Simulation summary

orthorhombic SnInNb in Cmcm
functional: BEEF-vdW
conventional cell volume: 256.5 Å³
number of atoms in the cell: 12

Mn3Ni12Ag in P4/mmm
functional: DFT-r2SCAN
conventional cell volume: 182.6 Å³
number of atoms in the cell: 16

tetragonal Zn$_2$CdAs$_2$ in P4$_2$/nmc
functional: r²SCAN+rVV10
unit-cell volume: 872.8 Å³
number of atoms in the cell: 40

NiCu5 in C2/m
functional: DFT-HSE06
volume of the unit cell: 139.8 Å³
number of atoms in the cell: 12
volume per atom: 11.65 Å³